- monoclinic CaNb2O3(PO4)2 [#15]: r²SCAN energy spacing of the two uppermost valence bands 0.04 eV
- rhombohedral ZrTiV3Co [#160]: PET-OMat-S (machine-learned potential) G_Hill 39.04 GPa, VRH Young's modulus 107.5 GPa, second-order elastic constant C11 190.5 GPa, second-order elastic constant C12 117.0 GPa, second-order elastic constant C13 122.2 GPa, second-order elastic constant C33 214.4 GPa
- orthorhombic Mg6Rh5Cu [#71]: r²SCAN interband ε2 at 0.5 eV 72, interband ε2 at 0.75 eV 31, interband ε2 at 1 eV 21, interband ε2 at 1.25 eV 20, interband ε2 at 1.5 eV 21, interband ε2 at 2 eV 17
- rhombohedral Ba2CaB6O12 [#148]: r²SCAN elastic stiffness constant C11 158 GPa, elastic stiffness constant C12 50.1 GPa, elastic stiffness constant C13 28.7 GPa, elastic stiffness constant C33 54.1 GPa, elastic stiffness constant C44 12.2 GPa, elastic stiffness constant C14 -8.0 GPa
- VSb4 [C2/c]: r²SCAN (remark: doubtful: it relaxed to a cell whose proportions differ from the given one's by over 8%) softest optical mode frequency at q = 0 (negative if unstable) 50.25 cm^-1
- rhombohedral LaAl(BO3)2 [#148], hole-type charge carriers: HSE06+SOC thermoelectric power (TEP) at 600 K with doping of 1e+18 per cubic centimetre 853 μV/K, thermoelectric power (TEP) at 600 K with doping of 1e+19 per cubic centimetre 655 μV/K, thermoelectric power (TEP) at 600 K with doping of 1e+20 per cubic centimetre 456 μV/K, thermoelectric power (TEP) at 600 K with doping of 1e+21 per cubic centimetre 258 μV/K
- rhombohedral K4CdBi2 [#166]: r²SCAN softest optical mode frequency at q = 0 (negative if unstable) 18.81 cm^-1, mean κ_lat (T = 300 K) 0.793 W m⁻¹ K⁻¹, lattice thermal conductivity perpendicular to the c axis at room temperature 0.861 W m⁻¹ K⁻¹, κL along the c axis at room temperature 0.658 W m⁻¹ K⁻¹, κl,avg (300 K, no isotope scattering) 0.794 W m⁻¹ K⁻¹
- VRu6Ga5 [Immm]: r²SCAN rigidity modulus 106 GPa, Young's modulus E 278 GPa, lateral contraction ratio ν 0.30, D_calc 10.4 g/cc, bulk modulus under hydrostatic loading 237 GPa, universal anisotropy factor AU 0.09
- monoclinic C6H12CuN4OS2 [#9]: r2SCAN+rVV10 ⟨q_Bader⟩(Cu) 1.16 e, ⟨q_Bader⟩(C) 0.42 e, ⟨q_Bader⟩(O) -1.17 e, ⟨q_Bader⟩(N) -1.26 e, ⟨q_Bader⟩(H) 0.19 e, ⟨q_Bader⟩(S) 0.15 e
- tetragonal Nb2S [#129]: HSE06+D3(BJ) cell volume per atom 15.8 Å^3/atom
- orthorhombic Na2PtSe2 [#36]: r2SCAN+rVV10 cell volume per atom 21.9 Å^3/atom
- cubic Y4Pd12P [#229]: r²SCAN ⟨q_Bader⟩(Y) 1.77 e, ⟨q_Bader⟩(Pd) -0.59 e, ⟨q_Bader⟩(P) -0.01 e
- Ti2Co, (001)-oriented film, around 10 Å thick, {100} surface in the parent cubic setting, substitutional Nb on the outermost Ti sites: HSE12s N(E) within ~0.2 eV of EF 0.538 states/eV per atom, DOS spin polarization near EF -30.41 %, largest local magnetic moment (spin contribution) 1.934 μ_B
- orthorhombic La3NbO7 [#63], Nb 3d photoelectron line, reference: niobium, in space group 229: r²SCAN core-level-to-VBM binding energy difference 204.78 eV, XPS binding energy shift 2.48 eV, initial-state shift 0.75 eV, final-state contribution to the core-level shift 1.73 eV
- tetragonal SrCu2B2O6 [#140], neutral oxygen interstitial (O_i), cell size N_atoms = 44: HSE (remark: not the ground state; doubtful: the moment doesn't fit the electron count, so bands are partly filled on this k-mesh) computed largest Eg near the Fermi energy 1.484 eV, computed highest occupied to lowest unoccupied eigenvalue gap 0.000 eV, net μ_spin per cell 7 μ_B, largest local magnetic moment (spin contribution) 0.775 μ_B
- Sr3CaZn2, (110) film, about 8 Å thick, with Cd for the outermost Ca: GGA-PBEsol WF 2.68 eV
- L12 ScAl3: MS2 computed Eg 0.00 eV
- orthorhombic SmBr3(001) [#63], outermost layer Br, subsurface SmBr, from the bulk band edges: r2SCAN+rVV10 (remark: 4f levels left out) surface ionization potential 7.32 eV
- BaSrPF [P4/nmm]: GGA-PBEsol (remark: without LO-TO splitting) top zone-centre optical mode 240 cm^-1
- hexagonal HfPo [#194]: r²SCAN rigidity modulus 54.4 GPa, Young's modulus E 136 GPa, lateral contraction ratio ν 0.25, D_calc 12.7 g/cc, bulk modulus under hydrostatic loading 90.2 GPa, universal anisotropy factor AU 0.94
- Nb2V2C3 [C2/m]: SCAN+rVV10 N(E) within ~0.2 eV of EF 0.493 states/eV per atom
- ZrSiO4 [I41/amd], P on Si's site next to a vacancy of Si: PBE0 (remark: P_Si–v_Si can rearrange into a lower defect; v_Si can rearrange into a lower defect) pair binding energy for (P_Si-V_Si)³⁻ formed from P_Si¹⁺ + V_Si⁴⁻ (positive = bound) 1.07 eV
- orthorhombic NaCuZrTe3 [#62]: r2SCAN+rVV10 Cu quadrupolar coupling constant CQ (absolute value) 9.82 MHz, highest-frequency Cu NQR line 4.96 MHz, electric field gradient (EFG) Vzz at zirconium nuclei -3.13 ×10²¹ V/m², electric field gradient asymmetry η at the zirconium nucleus 0.01, Zr quadrupolar coupling constant CQ (absolute value) 13.3 MHz, highest-frequency Zr NQR line 3.99 MHz
- cubic MgTa [#221]: r²SCAN magnetic moment 0.00 μB/atom